{"compound": "K3AgMn2Cl8", "space_group": "P-3m1", "method": "r2SCAN+U+rVV10", "E(VB) − E(VB−1) in the spin channel of the valence-band maximum [eV]": 0.19}
{"compound": "BiNiUO6", "space_group": "P-3", "method": "r2SCAN+U", "E(VB) − E(VB−1) in the spin channel of the valence-band maximum [eV]": 0.29}
{"compound": "BaMnO2I", "space_group": "Cmcm", "method": "r2SCAN+U+rVV10", "E(VB) − E(VB−1) in the spin channel of the valence-band maximum [eV]": 0.01}
{"compound": "thallium chromium molybdenum oxide (TlCrMo2O8)", "space_group": "Pnma, no. 62", "method": "r2SCAN+U", "E(VB) − E(VB−1) in the spin channel of the valence-band maximum [eV]": 0.00}
{"compound": "cesium uranium vanadium chloride (CsUVCl6)", "space_group": "P312, no. 149", "method": "r2SCAN+U+rVV10", "E(VB) − E(VB−1) in the spin channel of the valence-band maximum [eV]": 0.00, "energy distance to the opposite-spin VBM [eV]": 1.48}
{"compound": "rubidium cerium cobalt oxide (RbCeCoO4)", "space_group": "P21/m, no. 11", "method": "r2SCAN+U", "E(VB) − E(VB−1) in the spin channel of the valence-band maximum [eV]": 0.00}
{"compound": "TlCr4VS8", "space_group": "Cm", "method": "r2SCAN meta-GGA", "E(VB) − E(VB−1) in the spin channel of the valence-band maximum [eV]": 0.23}
{"compound": "CuCm4O7", "space_group": "C2/m, no. 12", "method": "r2SCAN meta-GGA", "E(VB) − E(VB−1) in the spin channel of the valence-band maximum [eV]": 0.02}
{"compound": "zinc nickel vanadium oxide (ZnNiVO4)", "space_group": "C2221, no. 20", "method": "r2SCAN+U", "E(VB) − E(VB−1) in the spin channel of the valence-band maximum [eV]": 0.00}
{"compound": "radium magnesium plutonium oxide (Ra2MgPuO6)", "space_group": "Fm-3m, no. 225", "method": "r2SCAN meta-GGA", "E(VB) − E(VB−1) in the spin channel of the valence-band maximum [eV]": 0.97}
{"compound": "strontium indium protactinium chloride (SrIn2PaCl8)", "space_group": "Pmmm, no. 47", "method": "r2SCAN+rVV10", "E(VB) − E(VB−1) in the spin channel of the valence-band maximum [eV]": 0.58}
{"compound": "Cs2LiFeBr6", "space_group": "Fm-3m", "method": "r2SCAN+U+rVV10", "E(VB) − E(VB−1) in the spin channel of the valence-band maximum [eV]": 0.00}
{"compound": "Cs2PuTa3O12", "space_group": "R-3m", "method": "r2SCAN meta-GGA", "E(VB) − E(VB−1) in the spin channel of the valence-band maximum [eV]": 0.00}
{"compound": "Na2Sc3Cl8", "space_group": "Cm", "method": "r2SCAN meta-GGA", "E(VB) − E(VB−1) in the spin channel of the valence-band maximum [eV]": 0.14}
{"compound": "ZnMn4O8", "space_group": "R-3m", "method": "r2SCAN+U", "E(VB) − E(VB−1) in the spin channel of the valence-band maximum [eV]": 0.63}
{"compound": "wolframite-type NiMoO4", "space_group": "P2/c", "method": "r2SCAN+U", "E(VB) − E(VB−1) in the spin channel of the valence-band maximum [eV]": 0.00}
{"compound": "CuGd2RbS3Se", "space_group": "Cmcm, no. 63", "method": "r2SCAN meta-GGA", "E(VB) − E(VB−1) in the spin channel of the valence-band maximum [eV]": 0.07}
{"compound": "BiCu3Cr4O12", "space_group": "Im-3", "method": "r2SCAN+U", "E(VB) − E(VB−1) in the spin channel of the valence-band maximum [eV]": 0.00}
{"compound": "Y6CoCl10", "space_group": "P-1", "method": "r2SCAN+rVV10", "E(VB) − E(VB−1) in the spin channel of the valence-band maximum [eV]": 0.12}
{"compound": "potassium radium uranium oxide (K3Ra2UO6)", "space_group": "C2/m, no. 12", "method": "r2SCAN+U", "E(VB) − E(VB−1) in the spin channel of the valence-band maximum [eV]": 1.32, "energy distance to the opposite-spin VBM [eV]": 1.33}
{"compound": "thallium calcium manganese chloride (TlCa2MnCl8)", "space_group": "P2/m, no. 10", "method": "r2SCAN+U+rVV10", "E(VB) − E(VB−1) in the spin channel of the valence-band maximum [eV]": 1.00}
{"compound": "americium zirconium oxide (Am4Zr3O12)", "space_group": "P-1, no. 2", "method": "r2SCAN meta-GGA", "E(VB) − E(VB−1) in the spin channel of the valence-band maximum [eV]": 0.01}
{"compound": "barium molybdenum oxide (Ba5Mo2O10)", "space_group": "Cc, no. 9", "method": "r2SCAN+U", "E(VB) − E(VB−1) in the spin channel of the valence-band maximum [eV]": 0.00}
{"compound": "bismuth nickel oxide (Bi2NiO6)", "space_group": "P42/mnm, no. 136", "method": "r2SCAN+U", "E(VB) − E(VB−1) in the spin channel of the valence-band maximum [eV]": 0.00}
{"compound": "potassium iron gallium fluoride (KFeGaF6)", "space_group": "C2/c, no. 15", "method": "r2SCAN+U", "E(VB) − E(VB−1) in the spin channel of the valence-band maximum [eV]": 0.00, "energy distance to the opposite-spin VBM [eV]": 1.92}
{"compound": "rhenium fluoride (ReF5)", "space_group": "C2/c, no. 15", "method": "r2SCAN+rVV10", "E(VB) − E(VB−1) in the spin channel of the valence-band maximum [eV]": 0.03}
{"compound": "CoMn2O24P6Ti3", "space_group": "P1, no. 1", "method": "r2SCAN+U", "E(VB) − E(VB−1) in the spin channel of the valence-band maximum [eV]": 0.22, "energy distance to the opposite-spin VBM [eV]": 0.66}
{"compound": "Cl4I2K2Tc", "space_group": "C2/m, no. 12", "method": "r2SCAN+rVV10", "E(VB) − E(VB−1) in the spin channel of the valence-band maximum [eV]": 0.00}
{"compound": "C12H32O22Yb2", "space_group": "P-1, no. 2", "method": "r2SCAN+rVV10", "E(VB) − E(VB−1) in the spin channel of the valence-band maximum [eV]": 0.00, "energy distance to the opposite-spin VBM [eV]": 0.32}
{"compound": "francium osmium chloride (FrOsCl6)", "space_group": "C2/c, no. 15", "method": "r2SCAN+rVV10", "E(VB) − E(VB−1) in the spin channel of the valence-band maximum [eV]": 0.01}
{"compound": "BaFe2OS2", "space_group": "Pmmn, no. 59", "method": "r2SCAN meta-GGA", "E(VB) − E(VB−1) in the spin channel of the valence-band maximum [eV]": 0.00}
{"compound": "CuGeO6Te", "space_group": "C2/c, no. 15", "method": "r2SCAN meta-GGA", "E(VB) − E(VB−1) in the spin channel of the valence-band maximum [eV]": 0.00}